First-principles data

| formula | space group | system | theory | result |
|---|---|---|---|---|
| AgSc₂Sn₃ | #15 | - | r2SCAN meta-GGA | mean atoms-in-molecules (AIM) charge on Sc 1.39 e; mean atoms-in-molecules (AIM) charge on Ag -0.26 e; mean atoms-in-molecules (AIM) charge on Sn -0.84 e |
| AgIrRu₆ | #123 | - | HISS | electronic DOS in a window of about ±0.4 eV centered on the Fermi energy 0.813 states/eV per atom |
| B₂CoNiSc | #119 | fixed YCoNiB₂ cell | DFT (PBEsol) | electronic DOS in a window of about ±0.2 eV centered on the Fermi energy 0.473 states/eV per atom; direction-averaged Drude plasma frequency 4.655 eV; free-carrier plasma energy in the ab plane 4.018 eV; Drude plasma frequency for light polarized along c 5.719 eV; direction-averaged resistivity scaling figure of merit (ρ0λ) 10.79 10⁻¹⁶ Ω m²; in-plane ρ0 × λ (⊥ c) 14.34 10⁻¹⁶ Ω m² |
| C₂TeZr₄ | #166 | - | r2SCAN meta-GGA | number of electrons in occupied 4d states per Zr atom 2.9; number of electrons in occupied 2p states per C atom 3.3; band center ε_2p − EF of occupied C states -3.31 eV; number of electrons in occupied 5s states per Te atom 1.7; band center ε_5s − EF of occupied Te states -12.49 eV; number of electrons in occupied 5p states per Te atom 4.4 |
| AgAu2Zn | Imm2 | - | r2SCAN meta-GGA | ρ × λ (worst axis) 10.6 ×10⁻¹⁶ Ω m² |
| O₄SmV | #88 | calculated at 300 K | r2SCAN meta-GGA | lattice contribution to the thermal conductivity parallel to a 7.2 W/(m·K); κL along b 7.2 W/(m·K); lattice thermal conductivity along [001] 5.8 W/(m·K) |
| ordered Mg₀.₂Cd₀.₈Se | #82 | fixed MgCd₄S₅ cell | HSE06 hybrid DFT | calculated energy band gap 2.30 eV |
| orthorhombic perovskite GaO₃Y | - | - | r2SCAN meta-GGA | incompressibility 200 GPa |
| AsBa₂HPd | #11 | - | r²SCAN+rVV10 | Vzz(As) -8.36 ×10²¹ V/m²; electric field gradient asymmetry η at the arsenic nucleus 0.29; modulus of the arsenic nuclear quadrupole coupling e²Qq/h 62.9 MHz; As NQR frequency ν_NQR (highest line) 31.9 MHz; Vzz(H) 0.76 ×10²¹ V/m²; electric field gradient asymmetry η at the hydrogen nucleus 0.09 |
| Ga₂NiRh₃ | #164 | applied [0001]–[112̄0] shear of +1.5% | HISS | calculated energy band gap 0.00 eV |
| Hf₂N(211) slab | #136 | - | r2SCAN meta-GGA | surface energy per unit area 2.43 J m⁻² |
| ZrZn22 | Fd-3m | - | r2SCAN meta-GGA | Vzz(Zr) 0.00 ×10²¹ V/m² |